Calculated properties

1. glassy Te-Si-In (20 at.% Si and 13 at.% In, balance Te): r2SCAN+rVV10 (remark: a learned potential made the glass) vibrational entropy at 300 K 5.35 k_B per atom, zero-point energy 25.7 meV/atom